First-principles data

SnInAg (Fmmm, no. 69) | r2SCAN meta-GGA | photon-energy span of the hyperbolic band: 0.00 eV | chroma in the L*a*b* color space: 2 | L*: 91 | a* value: 0.00 | CIE 1976 colour parameter b*: 2 | lowest of the three principal plasma energies: 6.95 eV
HfMn2Rh3 (P-3m1) | r2SCAN meta-GGA | magnetic moment per atom: 1.53 μ_B/atom
half-Heusler InLiSi | HSE06 hybrid DFT | calculated min. direct gap: 1.132 eV
YKRb2F6 (P21/c, no. 14) | PET-MAD corrected by r2SCAN, by classical dynamics (remark: an upper limit) | log₁₀ F tracer diffusivity (or upper bound) in the defect-free crystal at 800 K from MD with a DFT-corrected potential: -8.60 cm²/s | logarithm of the fluorine ion conductivity (or its upper limit) in the pristine crystal at 800 K: -3.78 log₁₀ of S/cm